First-principles data

r2SCAN with HSE06 band edges run on WSi₂/Si(111) stack, with Ir segregated at the interface (remark: this method failed its lab check) finished: electron barrier = 0.77 eV, hole barrier = 0.35 eV
r2SCAN+rVV10 run on ThCeRb₂Se₄ (P2/m, no. 10) finished: calculated band gap with spin-orbit coupling = 0.00 eV